Simulation summary

Task: estimate the r2SCAN+rVV10 with HSE06 band edges result for P4/mbm Nb3B2(110) on I-42m Ag2ZnSnS4(103) (remark: this method failed a lab check: a barrier's change between two metals on one substrate).
Answer: electron injection barrier 0.76 eV and hole injection barrier 0.56 eV